Calculated properties

With DFT-PBE, we obtain for PdPt4Ga3 (Pbam, #55) a ρ_calc of 14.92 g/cc, an atomization energy per atom of 4.79 eV/atom and a D(E_F) of 0.39 per eV per atom.

With DFT-r2SCAN, we obtain for Ho3InNF (P4/mmm, #123) a ρ_calc of 9.09 g/cc and a D(E_F) of 0.31 per eV per atom.